First-principles data

monoclinic VTcSe4 [Cm] by r2SCAN+rVV10 -> shortest contact between layers 3.71 Å